First-principles data

r²SCAN gives LaY3Sc4O12 [Pm] (300 K) a lattice thermal conductivity within one 100 nm grain (a) of 2.3 W/(m K), a lattice thermal conductivity within one 100 nm grain (b) of 2.2 W/(m K) and a lattice thermal conductivity within one 100 nm grain (c) of 2.3 W/(m K). r²SCAN predicts that Cu2ZnMnS4 [I-42m] (at 300 K) (remark: metallic, and in good metals electrons carry most of the heat; the lattice part leaves out scattering by electrons, so may be too high) has a lattice thermal conductivity within one 100 nm grain (a) of 4.9 W/(m K), a lattice thermal conductivity within one 100 nm grain (b) of 4.9 W/(m K) and a lattice thermal conductivity within one 100 nm grain (c) of 4.8 W/(m K). r²SCAN gives Gd2WO6 [P2/c] (at 600 K) a lattice thermal conductivity within one 100 nm grain (a) of 1.9 W/(m K), a lattice thermal conductivity within one 100 nm grain (b) of 2.2 W/(m K) and a lattice thermal conductivity within one 100 nm grain (c) of 1.9 W/(m K). r²SCAN gives LiLa4AuO8 [Cmmm] (300 K) a lattice thermal conductivity within one 100 nm grain (a) of 4.3 W/(m K), a lattice thermal conductivity within one 100 nm grain (b) of 2.7 W/(m K) and a lattice thermal conductivity within one 100 nm grain (c) of 4.2 W/(m K). r2SCAN+rVV10 predicts that Mg2Ga2Se5 [P-3m1] (at 300 K) has a lattice thermal conductivity within one 100 nm grain (a) of 5.1 W/(m K), a lattice thermal conductivity within one 100 nm grain (b) of 5.1 W/(m K) and a lattice thermal conductivity within one 100 nm grain (c) of 0.53 W/(m K). r²SCAN predicts that SrMg2S3 [P-3m1] (300 K) has a lattice thermal conductivity within one 100 nm grain (a) of 3.4 W/(m K), a lattice thermal conductivity within one 100 nm grain (b) of 3.4 W/(m K) and a lattice thermal conductivity within one 100 nm grain (c) of 2.1 W/(m K). r2SCAN+rVV10 gives MgAl2Te2Se2 [P1] (300 K) a lattice thermal conductivity within one 100 nm grain (a) of 2.9 W/(m K), a lattice thermal conductivity within one 100 nm grain (b) of 3.1 W/(m K) and a lattice thermal conductivity within one 100 nm grain (c) of 3.9 W/(m K). r²SCAN predicts that HoMoO4F [P2_1/c] (300 K) has a lattice thermal conductivity within one 100 nm grain (a) of 2.0 W/(m K), a lattice thermal conductivity within one 100 nm grain (b) of 1.7 W/(m K) and a lattice thermal conductivity within one 100 nm grain (c) of 2.3 W/(m K). r²SCAN predicts that Ca2ZnMoO6 [R3] (300 K) has a lattice thermal conductivity within one 100 nm grain (a) of 2.5 W/(m K), a lattice thermal conductivity within one 100 nm grain (b) of 2.5 W/(m K) and a lattice thermal conductivity within one 100 nm grain (c) of 2.2 W/(m K). r2SCAN+rVV10 predicts that Sr2Ca2Sb2O [I4/mmm] (300 K) has a lattice thermal conductivity within one 100 nm grain (a) of 4.1 W/(m K), a lattice thermal conductivity within one 100 nm grain (b) of 4.1 W/(m K) and a lattice thermal conductivity within one 100 nm grain (c) of 1.2 W/(m K). r2SCAN+rVV10 predicts that Ca5Sb3F [I4/mcm] (600 K) has a lattice thermal conductivity within one 100 nm grain (a) of 0.64 W/(m K), a lattice thermal conductivity within one 100 nm grain (b) of 0.64 W/(m K) and a lattice thermal conductivity within one 100 nm grain (c) of 0.71 W/(m K). r²SCAN predicts that BaSrMg2Si2 [P4mm] (600 K) (remark: metallic, and in good metals electrons carry most of the heat; the lattice part leaves out scattering by electrons, so may be too high) has a lattice thermal conductivity within one 100 nm grain (a) of 1.6 W/(m K), a lattice thermal conductivity within one 100 nm grain (b) of 1.6 W/(m K) and a lattice thermal conductivity within one 100 nm grain (c) of 0.86 W/(m K). r²SCAN predicts that BaMnPtO6 [P312] (at 600 K) has a lattice thermal conductivity within one 100 nm grain (a) of 3.2 W/(m K), a lattice thermal conductivity within one 100 nm grain (b) of 3.2 W/(m K) and a lattice thermal conductivity within one 100 nm grain (c) of 1.3 W/(m K). r²SCAN predicts that Zn2GaPN4 [I-4] (300 K) has a lattice thermal conductivity within one 100 nm grain (a) of 13 W/(m K), a lattice thermal conductivity within one 100 nm grain (b) of 13 W/(m K) and a lattice thermal conductivity within one 100 nm grain (c) of 13 W/(m K). r²SCAN gives thulium tantalate (TmTaO4) [P2/c] (300 K) a lattice thermal conductivity within one 100 nm grain (a) of 4.8 W/(m K), a lattice thermal conductivity within one 100 nm grain (b) of 3.2 W/(m K) and a lattice thermal conductivity within one 100 nm grain (c) of 5.0 W/(m K). r2SCAN+U gives NiVO4 [C2/m] (600 K) a lattice thermal conductivity within one 100 nm grain (a) of 4.1 W/(m K), a lattice thermal conductivity within one 100 nm grain (b) of 4.8 W/(m K) and a lattice thermal conductivity within one 100 nm grain (c) of 2.3 W/(m K). r²SCAN gives Na2HPO4·H2O [P-1] (300 K) a lattice thermal conductivity within one 100 nm grain (a) of 1.4 W/(m K), a lattice thermal conductivity within one 100 nm grain (b) of 1.9 W/(m K) and a lattice thermal conductivity within one 100 nm grain (c) of 1.5 W/(m K). r²SCAN gives Ag2Ga2SeS3 [C2] (at 300 K) a lattice thermal conductivity within one 100 nm grain (a) of 0.65 W/(m K), a lattice thermal conductivity within one 100 nm grain (b) of 0.64 W/(m K) and a lattice thermal conductivity within one 100 nm grain (c) of 0.67 W/(m K). r²SCAN gives M-neodymium tantalate (600 K) a lattice thermal conductivity within one 100 nm grain (a) of 2.4 W/(m K), a lattice thermal conductivity within one 100 nm grain (b) of 1.8 W/(m K) and a lattice thermal conductivity within one 100 nm grain (c) of 2.5 W/(m K). r2SCAN+U gives BiCoTeO6 [P-31c] (600 K) a lattice thermal conductivity within one 100 nm grain (a) of 3.8 W/(m K), a lattice thermal conductivity within one 100 nm grain (b) of 3.8 W/(m K) and a lattice thermal conductivity within one 100 nm grain (c) of 2.6 W/(m K). r²SCAN gives Ba2VN3 [Cmce] (300 K) a lattice thermal conductivity within one 100 nm grain (a) of 2.6 W/(m K), a lattice thermal conductivity within one 100 nm grain (b) of 1.1 W/(m K) and a lattice thermal conductivity within one 100 nm grain (c) of 1.6 W/(m K). r²SCAN predicts that quartz-type BPO4 [P3121] (at 600 K) has a lattice thermal conductivity within one 100 nm grain (a) of 4.4 W/(m K), a lattice thermal conductivity within one 100 nm grain (b) of 4.4 W/(m K) and a lattice thermal conductivity within one 100 nm grain (c) of 7.4 W/(m K). r2SCAN+rVV10 predicts that Sr5Ca3Te8 [R-3m] (600 K) has a lattice thermal conductivity within one 100 nm grain (a) of 2.2 W/(m K), a lattice thermal conductivity within one 100 nm grain (b) of 2.2 W/(m K) and a lattice thermal conductivity within one 100 nm grain (c) of 2.3 W/(m K). r²SCAN predicts that LiHoO2 [P21/c] (at 300 K) has a lattice thermal conductivity within one 100 nm grain (a) of 4.4 W/(m K), a lattice thermal conductivity within one 100 nm grain (b) of 4.3 W/(m K) and a lattice thermal conductivity within one 100 nm grain (c) of 3.9 W/(m K).